Lu3Cu3Ga8 (Immm) by r2SCAN → reflectance (λ = 450 nm) 59 %, reflectance (λ = 550 nm) 60 %, reflectance (λ = 633 nm) 60 %, reflectance (λ = 650 nm) 60 %